First-principles data

1T-SiTe$_2$ [P$\bar{3}$m1, No. 164] | DFT (LDA) | cell volume 80.68 Å³ | number of formula units Z 1 | volume per atom 26.89 Å³
ZrTaN$_3$ [Cmcm, No. 63] | DFT-PBEsol | volume of the unit cell (20 atoms) 219.6 Å³ | volume per atom 10.98 Å³
half-Heusler ZrNiSn | DFT-r2SCAN | unit-cell volume (12 atoms) 228.6 Å³
K$_2$Zn$_{13}$Te$_{14}$ [P$\bar{4}$m2, No. 115] | r2SCAN+rVV10 | volume of the conventional unit cell 833.8 Å³ | number of formula units Z 1
GaPO$_4$ [I$\bar{4}$, No. 82] | DFT-r2SCAN | unit-cell volume 179.4 Å³ | number of atoms in the cell 12
RbBeP [Cmcm, No. 63] | r2SCAN+rVV10 | unit cell volume 337.3 Å³ | number of atoms in the cell 12 | volume per atom 28.11 Å³
La$_3$GaO [Pm$\bar{3}$m, No. 221] | LDA+U | unit-cell volume (Z = 1) 117.3 Å³
In6Ga4As3P5Sb2 [Cm] | SevenNet-l3i5+D3(BJ) (machine-learned potential) | unit cell volume 1035 Å³ | number of formula units Z 2 | volume per atom 25.87 Å³
TiCl4 [P21/c] | BLYP (remark: it relaxed far from the starting structure) | volume of the unit cell 3524 Å³ | number of atoms in the cell 20 | volume per atom 176.2 Å³
TaSnSe$_2$ [P$\bar{6}$m2, No. 187] | MS-PBEl | cell volume V (Z = 1) 94.46 Å³
LaGaO$_3$ [Imma, No. 74] | WC | unit cell volume 237.1 Å³ | number of atoms in the cell 20 | volume per atom 11.86 Å³
Y4Te3I [Cmmm] | r2SCAN+rVV10 | volume of the unit cell (Z = 2) 475.7 Å³ | volume per atom 29.73 Å³
Sn$_2$HgS$_3$ [I4/mmm, No. 139] | DFT-r2SCAN | conventional cell volume (12 atoms) 278.4 Å³ | volume per atom 23.20 Å³
HfCoGa$_5$ [P4/mmm, No. 123] | DFT-HSE06 | cell volume 110.3 Å³ | number of formula units Z 1
LaPt5 [P6/mmm] | DFT-r2SCAN | cell volume V (6 atoms) 112.2 Å³
LuBi$_2$O$_4$Cl [P4/mmm, No. 123] | MACE-MPA-0 (machine-learned potential) | cell volume (8 atoms) 134.9 Å³